Simulation summary

Crystal & Symmetry & Theory & Result \\
\hline
C2H4AlCl4Cu & Pna21 & r2SCAN+rVV10 & energy above hull (E$_{hull}$) 63 meV per atom; E$_{coh}$ per atom 3.93 eV atom⁻¹; density 2.21 g cm⁻³ \\
TiIn$_{2}$NaBr$_{6}$ & P-1, triclinic & r2SCAN+U+rVV10 & energy above hull (E$_{hull}$) 23 meV per atom; density 4.29 g cm⁻³ \\
Li2C2O4 & P21/c & r2SCAN & energy above hull (E$_{hull}$) 59 meV per atom; E$_{coh}$ per atom 5.43 eV atom⁻¹; density 2.20 g cm⁻³ \\
AlScMgO$_{4}$ & R3m, rhombohedral & r2SCAN & energy above hull (E$_{hull}$) 54 meV per atom; E$_{coh}$ per atom 6.33 eV atom⁻¹; density 3.54 g cm⁻³ \\
AgCuMgF6 & P-31c & r2SCAN & energy above hull (E$_{hull}$) 26 meV per atom; E$_{coh}$ per atom 3.84 eV atom⁻¹; density 4.50 g cm⁻³ \\
CoBa$_{2}$F$_{6}$ & P-1, triclinic & r2SCAN+U & energy above hull (E$_{hull}$) 2 meV per atom; density 5.46 g cm⁻³ \\
GaFe$_{2}$AgTe$_{4}$ & I-42m, tetragonal & r2SCAN+rVV10 & energy above hull (E$_{hull}$) 83 meV per atom; E$_{coh}$ per atom 3.38 eV atom⁻¹; density 5.78 g cm⁻³; E$_{form}$ (SOC) -0.110 eV atom⁻¹ \\
Bi4CoAl7O18 & P2 & r2SCAN+U & energy above hull (E$_{hull}$) 7 meV per atom; density 6.37 g cm⁻³; E$_{form}$ (SOC) -2.503 eV atom⁻¹ \\